Calculated properties

Task: estimate the DFT (r2SCAN) result for Ga4GeS7 (Pc) (remark: signs depend on the cell's orientation).
Answer: second-order NLO tensor element d33 7.18 pm/V, second-order NLO tensor element d31 -5.47 pm/V, second-order NLO tensor element d32 -4.12 pm/V, second-order NLO tensor element d11 1.39 pm/V, second-order NLO tensor element d13 0.54 pm/V and second-order NLO tensor element d12 0.24 pm/V

Q: What does DFT (r2SCAN) give for CsLiMoO4 (caesium lithium molybdate) (F-43m, no. 216) (remark: signs depend on the cell's orientation)?
A: The second-order NLO tensor element d14 is -1.36 pm/V.

Q: What does DFT (r2SCAN) give for Sr2Ta2O7 (strontium pyrotantalate) (Cmc2_1, no. 36) (remark: signs depend on the cell's orientation)?
A: The second-order NLO tensor element d33 is 0.96 pm/V, the second-order NLO tensor element d31 is 0.45 pm/V and the second-order NLO tensor element d32 is 0.24 pm/V.

Task: estimate the DFT (r2SCAN) result for MgAl6O10 (Cm, no. 8) (remark: signs depend on the cell's orientation).
Answer: second-order NLO tensor element d33 0.06 pm/V, second-order NLO tensor element d31 0.02 pm/V, second-order NLO tensor element d13 0.02 pm/V, second-order NLO tensor element d32 0.01 pm/V, second-order NLO tensor element d12 -0.01 pm/V and second-order NLO tensor element d11 0.00 pm/V

Q: What does DFT (r2SCAN) give for BaGe2P2 (P4_2mc, no. 105) (remark: signs depend on the cell's orientation)?
A: The second-order NLO tensor element d33 is 79.4 pm/V and the second-order NLO tensor element d31 is 16.7 pm/V.

Task: estimate the DFT (r2SCAN) result for CaAu2GeSe2S2 (C2, no. 5) (remark: signs depend on the cell's orientation).
Answer: second-order NLO tensor element d16 -17.1 pm/V, second-order NLO tensor element d23 10.1 pm/V, second-order NLO tensor element d22 -5.17 pm/V and second-order NLO tensor element d14 0.80 pm/V

Q: What does DFT (r2SCAN) give for Au2B2Se3S (C2, no. 5) (remark: signs depend on the cell's orientation)?
A: The second-order NLO tensor element d16 is -50.2 pm/V, the second-order NLO tensor element d22 is -45.9 pm/V, the second-order NLO tensor element d14 is 15.1 pm/V and the second-order NLO tensor element d23 is 3.45 pm/V.

Task: estimate the DFT (r2SCAN) result for SrAlSi5O2N7 (P1, no. 1) (remark: signs depend on the cell's orientation).
Answer: second-order NLO tensor element d13 -0.40 pm/V, second-order NLO tensor element d33 0.13 pm/V, second-order NLO tensor element d11 -0.11 pm/V and second-order NLO tensor element d14 -0.04 pm/V

Q: What does DFT (r2SCAN) give for Nb2O2(Se2O5)(SeO3)2 (Pc) (remark: signs depend on the cell's orientation)?
A: The second-order NLO tensor element d33 is -2.67 pm/V, the second-order NLO tensor element d32 is -1.34 pm/V, the second-order NLO tensor element d31 is 1.33 pm/V, the second-order NLO tensor element d13 is 1.17 pm/V, the second-order NLO tensor element d11 is 0.38 pm/V and the second-order NLO tensor element d12 is 0.38 pm/V.

Q: What does DFT (r2SCAN) give for AlAsO4 (aluminum orthoarsenate) (I-4, no. 82) (remark: signs depend on the cell's orientation)?
A: The second-order NLO tensor element d14 is 1.02 pm/V and the second-order NLO tensor element d31 is 0.38 pm/V.

Task: estimate the DFT (r2SCAN) result for AlVO4 (aluminium orthovanadate) (P6_3mc, no. 186) (remark: signs depend on the cell's orientation).
Answer: second-order NLO tensor element d33 -3.09 pm/V and second-order NLO tensor element d31 1.75 pm/V

Q: What does DFT (r2SCAN) give for Bi4MgO8 (P1, no. 1) (remark: signs depend on the cell's orientation)?
A: The second-order NLO tensor element d14 is -2.53 pm/V, the second-order NLO tensor element d13 is -2.39 pm/V, the second-order NLO tensor element d12 is 0.29 pm/V and the second-order NLO tensor element d23 is 0.10 pm/V.